r²SCAN with HSE06 band edges run on Nb3Bi7O18 in #1, Sn(Bi) center, 1a site (0.91, 0.71, 0.41), most favorable growth conditions for the defect finished: formation energy with Fermi level in mid gap = 1.60 eV
r²SCAN+rVV10 with HSE06 band edges run on SnAg2SeS2 in #36, Va(Ag) center, in the growth regime where the defect forms most readily finished: formation energy with Fermi level in mid gap = 0.65 eV
r²SCAN+rVV10 with HSE06 band edges run on BaGeSiS4 in #11, Va(Ge) center, in the growth regime where the defect forms most readily finished: formation energy with Fermi level in mid gap = 1.06 eV
r²SCAN+rVV10 with HSE06 band edges run on InBiBa2S5 in #36, Va(Ba) center, 4a site (0, 0.13, 0.37), most favorable growth conditions for the defect (remark: further charges may be stable) finished: formation energy with Fermi level in mid gap = 1.06 eV
r²SCAN+rVV10 with HSE06 band edges run on ordered CdSe0.25S0.75 in #160, Va(S) center, 3a site (0, 0, 0.56), most favorable growth conditions for the defect (remark: further charges may be stable) finished: formation energy with Fermi level in mid gap = 1.36 eV
r²SCAN+rVV10 with HSE06 band edges run on sulvanite-type NbCu3Te4, N(Te) center, in the growth regime where the defect forms most readily finished: formation energy with Fermi level in mid gap = 2.28 eV
r²SCAN with HSE06 band edges run on Ba3Sn2O7 in I4/mmm, interstitial O, in the growth that favours it most (remark: further charges may be stable) finished: formation energy with Fermi level in mid gap = 2.03 eV
r²SCAN with HSE06 band edges run on clinoenstatite (MgSiO3), Ni(Mg) center, 4e position (0.25, 0.65, 0.47), grown under conditions most conducive to this defect (remark: further charges may be stable) finished: formation energy with Fermi level in mid gap = 0.21 eV